DFT (r2SCAN) gives Al1 Hf2 Si3 in No. 38 an unscreened Drude plasma frequency ħω_p of 3.74 eV, a lowest of the three principal unscreened plasma energies of 2.81 eV, a position of the lowest plasmon resonance of 18.49 eV, a solar absorptivity of the opaque material of 46 %, a VLT (10 nm film) of 21 % and a width of the hyperbolic frequency range of 0.00 eV.
DFT (r2SCAN) gives Al1 Sc2 Zn1 in No. 225 an unscreened Drude plasma frequency ħω_p of 3.58 eV, a position of the lowest plasmon resonance of 13.83 eV, a plasmonic FOM (−Re ε/Im ε) at 633 nm of 0.07, a solar absorptivity of the opaque material of 46 %, a VLT (10 nm film) of 22 % and an avg. Im ε_inter for λ from 800 to 2500 nm of 15.